## PtSi2Zr [R-3m]
DFT (PBEsol) results
mean atomic volume: 16.1 Å³ per atom

## Al9B2CrO18 [P1]
r²SCAN+U and HSE06 results
longitudinal e_max: 0.14 C m⁻²
max. longitudinal piezo coefficient d: 0.9 pC/N
maximum shear piezoelectric response d_shear: 1.9 pC/N
absolute hydrostatic piezoelectric constant d_h: 0.0 pC/N
longitudinal g_max: 15.2 mV m/N
largest squared thickness coupling factor: 0.1 %

## MnO6SnW [P-31c]
r²SCAN+U results
conduction-band effective mass parallel to the ab plane: 0.58 m_e

## N5TiV2Zr2 [R3m], +0.75% strain applied along the [0001] axis
DFT (r2SCAN) results
cell parameter a: 3.083 Å
c lattice constant: 37.26 Å
density: 6.532 g/cm3
average nearest-neighbour interatomic distance: 2.145 Å
distance from vanadium to the closest atom in its first coordination shell: 2.113 Å
longest center-to-vertex distance in the V coordination polyhedron: 2.129 Å

## Cs2KMoF6 [Fm-3m]
DFT (r2SCAN) results
calculated band-gap energy: 3.04 eV

## Ag6Ca5In [Immm]
DFT (r2SCAN) results
unscreened Drude plasma frequency ħω_p: 4.15 eV
unscreened plasma energy (minimum over polarisation directions): 3.79 eV
energy of the lowest plasmon mode: 10.44 eV
localised surface plasmon Q factor (−ε_1/ε_2) for 633 nm light: 1.3
fraction of incident sunlight absorbed by an opaque specimen: 25 %
daylight transmittance of a 10 nm film: 43 %

## HfPtSi [Pnma], neutral missing Hf atom (v(Hf)), under hafnium-rich conditions
DFT (r2SCAN) results
formation enthalpy: 3.62 eV

## BCr2Zn [P6_3/mmc]
PET-OMat-S (machine-learned potential) results
lowest optical phonon frequency at Γ (imaginary shown as negative): 85.84 cm-1

## AgIn0.25Al0.75Te2 [I-42d], configurationally random alloy
hybrid DFT (HSE06) results
calculated E_g (with SOC): 1.59 eV
calculated band gap bowing parameter: 0.46 eV

## BiCl12Cs4Sb [I4_1/amd]
r²SCAN+rVV10 results
energy separation between the two highest valence bands: 0.32 eV

## MgTe [P6_3/m]
r²SCAN+rVV10 results
energy separation between the two highest valence bands: 0.00 eV

## TlBi3O4I2 [Amm2]
r²SCAN shifted to the HSE06 gap + SOC results
calculated E_onset − E_g: 0.23 eV
photon energy hν at the 10 per micron onset of direct absorption: 2.52 eV
589 nm absorption coefficient due to k-conserving transitions: 0.00 per μm
maximum theoretical PV efficiency for a 0.5-micrometer-thick absorber (direct absorption only): 17.0 %